DFT results

Ga7AlAs8 [F-43m] / AMSET without the carriers' screening of phonons (r2SCAN's bands fitted to HSE06's, with spin-orbit coupling) / share of polar phonons in the pure crystal's scattering of holes at 600 K 88 % / ratio of the best axis's peak power factor with holes at 600 K by AMSET to the worst axis's at that doping 1.0 / peak power factor with holes at 600 K by AMSET along the best axis 38.8 μW/(cm K²) / conductivity with 10¹⁹ holes per cm³ at 600 K by AMSET 122 S/cm / mobility with 10¹⁹ holes per cm³ at 600 K by AMSET 76 cm²/(V s)
monoclinic Ni7In3 intermetallic [C2/m], (010) surface, 7.6 Å slab / BLYP / calculated band gap 0.00 eV
orthorhombic TaNi2Ir intermetallic [Cmcm] / DFT-r2SCAN / absorption of a small sphere in water (400 to 700 nm) 8.2 μm²/μm³ / absorption of a small sphere in water (700 to 1350 nm) 2.4 μm²/μm³
orthorhombic Cd2OS [Cmc21] / HSE06 + spin-orbit coupling / undoped Seebeck coefficient with scattering by density of states (600 K) -857 μV/K / undoped Seebeck coefficient with scattering by density of states (900 K) -561 μV/K
monoclinic europium oxide hydroxide (EuO(OH)) [P21/m] / DFT-r2SCAN / energy above hull 0.0 meV/atom / cohesive energy 4.95 eV/atom / density 6.49 g/cm³
α-molybdic anhydride [Pnma], molybdenum self-interstitial, in equilibrium with the host's decomposition products / r2SCAN+rVV10 with HSE06 band edges (remark: further charges may be stable) / formation energy with Fermi level at valence band top (charge 0) 5.33 eV
La2Cu4AlSn3 [P-4m2] / DFT-r2SCAN / states at the Fermi level 0.39 per eV per atom
tetragonal Ag2CuPTe4 [I-4] / HSE06 + spin-orbit coupling / undoped Seebeck coefficient with scattering by density of states (300 K) 495 μV/K / undoped Seebeck coefficient with scattering by density of states (600 K) 199 μV/K / undoped Seebeck coefficient with scattering by density of states (900 K) 123 μV/K
tetragonal magnesium zinc telluride (MgZn4Te5) [I-4] / r2SCAN+rVV10 with independent particles and G0W0's gap, at 589 nm / birefringence at 589 nm, if that lies below the direct gap 0.000 / refractive index at 589 nm, if that lies below the direct gap 2.75
SnS [I4/m] / r2SCAN+rVV10 shifted to the HSE06 gap / refractive index at 589 nm (across c) 3.78 / refractive index at 589 nm (along c) 3.12; vs measured: SnS (orthorhombic): refractive index 3.6 (single crystal, infrared, extrapolated to zero wavelength, excluding lattice and free-carrier parts, infrared reflection)
amorphous 53.8Ta2O5–46.2ZrO2 (mol%) / r2SCAN with HSE06's shift (remark: a learned potential made the glass) / calculated Tauc gap 4.73 eV / refractive index at 633 nm 2.144
orthorhombic Cu5AuZnGa2 intermetallic [Cmc21] / DFT-r2SCAN / mean Bader charge (Cu) -0.06 e / mean Bader charge (Au) -0.74 e / mean Bader charge (Zn) 0.38 e / mean Bader charge (Ga) 0.34 e
orthorhombic Zr4Rh3Au intermetallic [Imm2] / DFT-r2SCAN / interband ε2 (0.5 eV) 84 / interband ε2 (0.75 eV) 47 / interband ε2 (1 eV) 31 / interband ε2 (1.25 eV) 27 / interband ε2 (1.5 eV) 24 / interband ε2 (2 eV) 21
Fe2CoAl [Immm], (112) surface, ending in Fe2CoAl over Fe2CoAl / DFT-r2SCAN / outer atoms move out from slab middle (Fe) -0.04 Å / outer atoms move out from slab middle (Co) -0.08 Å / outer atoms move out from slab middle (Al) 0.07 Å
Cmcm LaRh(010) on a P-4m2 Si3Ge(112) [diamond structure (110)] substrate / r2SCAN+rVV10 (remark: this method failed a lab check: work of separation) / work of separation 2.03 J/m²
trigonal CsSrAsBr6 [P312] / r2SCAN+rVV10 / energy above hull 103 meV/atom / cohesive energy 3.05 eV/atom / density 3.51 g/cm³
AlTi4W5 [P4/mmm] / DFT-HSE06 / lowest optical phonon at the zone centre (negative if imaginary) 37.49 cm⁻¹
ZrPt2Se4Te2 [Cm], sheet, 1 layer / HSE06+D3(BJ) (remark: doubtful) / surface ionization energy 5.05 eV
trigonal Y3ZnIn2 intermetallic [P-3m1] / DFT-r2SCAN / plasma frequency 2.90 eV / rms Fermi velocity 3.65 ×10⁵ m/s / resistivity times mean free path 24.3 ×10⁻¹⁶ Ω m² / lowest plasma frequency 2.80 eV / highest plasma frequency 3.10 eV / resistivity times mean free path along best axis 21.6 ×10⁻¹⁶ Ω m²
Fm-3m Mg2Si(110) on Fm-3m Na2S(110), fit 3 / r2SCAN+rVV10 / work of separation 1.26 J/m² / shortest distance across 2.71 Å / interface dipole 1.99 eV
tetragonal barium magnesium gold germanide (Ba2MgAu3Ge4) [P-4m2] / DFT-r2SCAN / resistivity times mean free path along worst axis 45.0 ×10⁻¹⁶ Ω m²
monoclinic beryllium mercury zinc selenide (Be2HgZnSe4) [Cm], shear strain of +3.6% between the [100] and [010] directions / HISS / calculated band gap 2.45 eV
monoclinic Ba4Hg2BiAsSb2 [Pm] / r2SCAN+rVV10+SOC (remark: doubtful: it includes the strain energy of another functional's geometry) / formation energy -0.98 eV per atom
monoclinic niobium molybdenum sulfide (Nb3MoS8) [Pm] / r2SCAN with the coupling to phonons / Sommerfeld coefficient γ in r2SCAN 35.87 mJ/(mol K²)
monoclinic sodium niobium selenide (Na2NbSe3) [C2/m], (10-1) surface / r2SCAN+rVV10 / surface energy 0.42 J/m²
BaAg2BiAs [P4/nmm] / r2SCAN+rVV10 / bulk modulus 60 GPa
I-42d CuAlSe2(110) deposited on P-4m2 AlGaAs2(112) [zincblende (110)], coincidence cell 3 / r2SCAN+rVV10 with HSE06 band edges (remark: not checked against measurements) / valence offset (film less substrate) -0.47 eV / conduction offset (film less substrate) 0.09 eV
ZrTaAl2 [Pnma] / DFT-r2SCAN / states at the Fermi level per eV per atom of its element (Zr 4d) 0.57 / states at the Fermi level per eV per atom of its element (Ta 5d) 0.67 / states at the Fermi level per eV per atom of its element (Al 3p) 0.15
C6F4I2 [P21/c], +1% biaxial strain in the (001) plane / r2SCAN+rVV10+SOC / electron effective mass 0.75 electron masses
RbSnAs [P3m1] / DFT-r2SCAN (remark: doubtful: two programs disagree under PBEsol) / lowest optical phonon at the zone centre (negative if imaginary) 66.64 cm⁻¹
orthorhombic Hf2Co2SiGe3 [Amm2] / DFT (LDA) / density of states within about 0.2 eV of the Fermi level 0.444 states/eV per atom
monoclinic Cu2HgSnTe3S [Cm] / r2SCAN + spin-orbit coupling (remark: The undoped crystal's own electrons and holes change the coefficient by 10 μV/K or more up to 10²⁰ per cm³ at 300 K, up to 10²⁰ at 600 K and up to 10²⁰ at 900 K, and the second set's often at heavier doping and lower temperature too. Those values, of which some even have their sign reversed, hang on the overlap, and on giving electrons and holes the same relaxation time. r2SCAN can close a real gap. HSE06 gives these bands a gap of 0.25 eV) / undoped Seebeck coefficient (best conducting, 300 K) 24 μV/K / undoped Seebeck coefficient (best conducting, 600 K) 9 μV/K / undoped Seebeck coefficient (best conducting, 900 K) -7 μV/K / undoped Seebeck coefficient (second, 300 K) -15 μV/K / undoped Seebeck coefficient (second, 600 K) -30 μV/K / undoped Seebeck coefficient (second, 900 K) -38 μV/K